Computed values

crystal  space group  theory  strongest IR peak position [cm^-1]  integrated IR intensity (strongest peak) [km/mol]  combined IR intensity of all vibrational modes [km/mol]  highest infrared-active longitudinal optical mode frequency [cm^-1]
HgC₁₀N₂H₈Br₂  Cmmm  r2SCAN+rVV10 and r2SCAN  1639  327  1764  3203
Ga4Cr2O9  P-3c1  r2SCAN+U and HSE06  503  4076  11482  730